With r2SCAN meta-GGA, we obtain for hcp Dy a total magnetization excluding 4f moments of 0.60 μB per formula unit, a magnetization excluding 4f moments of 0.22 T and a percentage spin polarisation at EF without 4f moments of -1.
Calculations on LaMn2C2 (space group I4/mmm) with r2SCAN meta-GGA yield a bulk modulus B0 of 144 GPa.
With r2SCAN meta-GGA, we obtain for neutral V_Pt in PtFr2Te2 (space group #71) (calculated in a cell of 35 atoms) an average nearest-neighbor outward relaxation at the defect site of 0.054 Å and a maximum atomic displacement in the host lattice of 0.212 Å.
With r2SCAN+rVV10, we obtain for CdC2O4·3H2O (space group #2) an elastic tensor component C24 of -3.7 GPa, an elastic tensor component C25 of 6.4 GPa, an elastic tensor component C26 of -2.8 GPa, an elastic tensor component C34 of -2.1 GPa, an elastic tensor component C35 of 7.5 GPa and an elastic tensor component C36 of -4.3 GPa.
With r2SCAN+U, we obtain for ScBa2SbO6 (space group #225) an average volume per atom of 13.9 Å3/atom.
Calculations on Be2LiKAs2 (space group #164) with r2SCAN meta-GGA yield a first-neighbor distance r(Be–As) of 2.21 Å, a first-neighbor distance r(Li–Be) of 2.83 Å and a first-neighbor distance r(K–As) of 3.41 Å.
With r2SCAN+U, we obtain for UYF6 (space group #225) an average volume per atom of 22.9 Å3/atom.
With r2SCAN meta-GGA, we obtain for Ga2Rh4MnV (space group #123) a ΔHf of -0.66 eV atom⁻¹.
Calculations on Al2NP (space group #156) (+0.8% (11-20) biaxial strain) with DFT (PBEsol) yield a min. optical phonon freq. at Γ (imag. as negative) of 146.2 cm^-1.
Calculations on ReMo4V5 (space group #123) with r2SCAN meta-GGA yield a density of states at the Fermi level of 0.54 per eV per atom.
With DD-RSH-CAM, we obtain for Li_Mg in MgSrF4 (space group #36) (remark: further charges may be stable) a transition level ε(-1/0) measured from the VBM of 4.07 eV and a transition level ε(-1/0) measured down from the CBM of 9.31 eV.
With r2SCAN+rVV10, we obtain for MnSe (space group P-3m1) (+2% biaxial strain in the (0001) plane, other dimensions held) a highest spin moment of any atom of 4.323 μB, a median optical transition energy E_med of 5.271 eV, a strain energy per atom of 7.007 meV atom⁻¹ and an average in-plane normal stress (+ tensile, − compressive) of 2.160 GPa.